DFT results

Y3Rh7As4 in C2/m by DFT-r2SCAN => energy of formation -0.99 eV/atom
wurtz-stannite copper zinc silicon sulfide by RPBE => energy of formation -0.50 eV/atom
TiZrSb in I4mm by MACE-MPA-0 (machine-learned potential) => energy of formation -0.49 eV/atom
BaAgSn3 in I4mm by TM => energy of formation -0.51 eV/atom
CaMgBiH in P4/nmm by SevenNet-l3i5 (machine-learned potential) => energy of formation -0.49 eV/atom
NbPt2 in I4/mmm by r²SCAN+SOC => energy of formation -0.72 eV/atom
Rb2La2PuO6 in C2/m by r²SCAN+U => energy of formation -3.05 eV/atom
MgGe6 in Cmcm by DFT-r2SCAN => energy of formation 0.19 eV/atom